DFT results

GaAsO<sub>3</sub> in R3m | r²SCAN (remark: without LO-TO splitting) | highest phonon wavenumber at q = 0 (without LO–TO splitting): 773 cm⁻¹
BaCa<sub>3</sub>F<sub>8</sub> in Pm-3m | r²SCAN | strongest infrared line wavenumber: 213 cm⁻¹ | integrated intensity of the strongest infrared absorption band: 2620 km/mol | sum of IR intensities: 3177 km/mol | wavenumber of the highest-lying longitudinal polar phonon: 434 cm⁻¹
NaBaAsO4 in P3m1 | HSE | theoretical E<sub>g</sub>^dir: 5.59 eV | theoretical band-gap energy (incl. SOC): 5.59 eV
SnPTe<sub>3</sub> in Pc | r²SCAN+rVV10 | m*<sub>DOS</sub> (electrons): 2.5 m0 | effective density of states in the conduction band at 300 K: 9.9e+19 cm^-3 | CB1–CB2 separation: 0.12 eV | hole effective mass: 0.99 m0 | hole density-of-states effective mass: 2.1 m0 | 300 K effective density of valence-band states N<sub>V</sub>: 7.4e+19 cm^-3
TlHfO(AsO<sub>4</sub>) in Pna2<sub>1</sub>, temperature: 300 | r²SCAN | Γ<sub>4ph</sub>/Γ<sub>total</sub> of heat-carrying phonons at 300 K (r2SCAN, BTE): 16.7 % | phonon mean-free-path at a normalised accumulated thermal conductivity of 0.5 at 300 K (Peierls–Boltzmann equation, r²SCAN): 1.1 nm
Hg<sub>3</sub>BeTe<sub>4</sub> in P-43m | r²SCAN+rVV10 | ΔH<sub>f</sub>: -0.21 eV/atom
CuHg<sub>2</sub>TlTe<sub>4</sub> in Cm | mBEEF | ΔH<sub>f</sub>: -0.21 eV/atom
cadmium silicon phosphide chalcopyrite, +0.5% uniaxial strain along [100] | r²SCAN+D3(BJ) | cell volume per atom: 21.0 Å³/atom